Simulation summary

Zn2Sn2AsP3 (space group P3m1) by DFT (r2SCAN) → unit cell volume 186.6 Å³, number of formula units Z 1
orthorhombic KNiRhF6 (space group Imma) by r²SCAN+U → unit cell volume (36 atoms) 537.5 Å³
monoclinic KSbS2 (space group Pc) by HSE06+D3 → unit cell volume 209.4 Å³, number of atoms in the cell 8
trigonal LaLuCu2O4 (space group P-3m1) by SevenNet-l3i5 (machine-learned potential) → unit cell volume 132.1 Å³, number of formula units Z 1